DFT results

LaPt2P2 (P4/nmm) was studied in r2SCAN, where its total spin moment equals 0.00 μB per formula unit.
Within r²SCAN+U, FePdSbO6 (No. 163) is found to have a total spin moment of 0.00 μB per formula unit.
Within r²SCAN+rVV10, Na6PdI8 (No. 12) is found to have a total spin moment of 0.00 μB per formula unit.
In3Ta2O6 (No. 12) was studied in r²SCAN+rVV10, where its total spin moment equals 0.00 μB per formula unit.
HfFeZn2 (R3m) was studied in r2SCAN (remark: the magnetic order is undecided), where its total spin moment equals 1.73 μB per formula unit.
UCoGa (P-62m) was studied in r2SCAN, where its total spin moment equals 1.60 μB per formula unit.
Within r2SCAN, Pd3Si (No. 140) is found to have a total spin moment of 0.00 μB per formula unit.
ErNiGe3 (No. 65) was studied in r2SCAN (remark: 4f moments left out), where its total spin moment equals 0.00 μB per formula unit.